With PBEsol+DMFT, we obtain for Ti<sub>6</sub>O [P-31m, #162] (+2% strain along the [11-20] axis, no transverse cell relaxation) an electronic heat capacity coefficient γ of 14.413 mJ/(mol K²).
With r2SCAN meta-GGA, we obtain for SnInY [P3m1, #156] an energy above hull of 138 meV/atom, a cohesive energy of 3.76 eV/atom, a states at Fermi level of 0.09 per eV per atom, an unenhanced Sommerfeld coefficient of 0.63 mJ/(mol K²), a density of 6.51 g/cm³ and a formation energy with spin-orbit coupling of -0.504 eV/atom.
Calculations on Ga<sub>4</sub>Au<sub>5</sub>Ca<sub>2</sub> [Fmmm, #69] with r2SCAN meta-GGA yield an energy above hull of 106 meV/atom, a cohesive energy of 3.43 eV/atom, a states at Fermi level of 0.34 per eV per atom, an unenhanced Sommerfeld coefficient of 8.8 mJ/(mol K²), a density of 9.81 g/cm³ and a formation energy with spin-orbit coupling of -0.484 eV/atom.
With r2SCAN meta-GGA, we obtain for Sc4Ag3In [R-3m] an energy above hull of 14 meV/atom, a cohesive energy of 3.73 eV/atom, a states at Fermi level of 0.76 per eV per atom, an unenhanced Sommerfeld coefficient of 14.24 mJ/(mol K²) and a density of 6.24 g/cm³.
Calculations on Cu<sub>2</sub>Co<sub>3</sub>W [P4/mmm, #123] with PBEsol+DMFT yield an electronic heat capacity coefficient γ of 69.54 mJ/(mol K²).
With PBEsol+DMFT, we obtain for Sn<sub>3</sub>Ni<sub>7</sub> [C2/m, #12] an electronic heat capacity coefficient γ of 18.07 mJ/(mol K²).
With r2SCAN meta-GGA, we obtain for Be<sub>2</sub>SeS [I-42d, #122] an isochoric heat capacity (50 K) of 9.2 J/(mol K), an isochoric heat capacity (100 K) of 28.4 J/(mol K), an isochoric heat capacity (200 K) of 58.8 J/(mol K), an isochoric heat capacity (298 K) of 75.6 J/(mol K), an isochoric heat capacity (600 K) of 92.4 J/(mol K) and an isochoric heat capacity (1000 K) of 97.2 J/(mol K).
With PBEsol+DMFT, we obtain for VW<sub>2</sub>B<sub>4</sub> [Immm, #71] an electronic heat capacity coefficient γ of 6.433 mJ/(mol K²).
With r2SCAN meta-GGA, we obtain for Au<sub>2</sub>Ca<sub>5</sub>Sb [I4/mcm, #140] an energy above hull of 27 meV/atom, a cohesive energy of 3.32 eV/atom, a states at Fermi level of 0.48 per eV per atom, an unenhanced Sommerfeld coefficient of 9.12 mJ/(mol K²), a density of 5.15 g/cm³ and a formation energy with spin-orbit coupling of -0.858 eV/atom.
Calculations on Cu<sub>7</sub>La<sub>2</sub>Ba<sub>4</sub>O<sub>15</sub> [Cmmm, #65] with r2SCAN meta-GGA yield an energy above hull of 2 meV/atom, a cohesive energy of 5.01 eV/atom, a states at Fermi level of 0.20 per eV per atom, an unenhanced Sommerfeld coefficient of 12.9 mJ/(mol K²) and a density of 6.47 g/cm³.
Calculations on ThAgTlSe<sub>3</sub> [Cmcm, #63] with r²SCAN+rVV10 yield an isochoric heat capacity (50 K) of 79.8 J/(mol K), an isochoric heat capacity (100 K) of 121.2 J/(mol K), an isochoric heat capacity (200 K) of 141.6 J/(mol K), an isochoric heat capacity (298 K) of 145.8 J/(mol K), an isochoric heat capacity (600 K) of 148.8 J/(mol K) and an isochoric heat capacity (1000 K) of 149.4 J/(mol K).
Calculations on EuPtIn4 [Cmcm] with r2SCAN meta-GGA yield an energy above hull of 0.0 meV/atom, a cohesive energy of 3.55 eV/atom, a states at Fermi level of 0.39 per eV per atom, an unenhanced Sommerfeld coefficient of 5.46 mJ/(mol K²), a density of 9.33 g/cm³ and a formation energy with spin-orbit coupling of -0.637 eV/atom.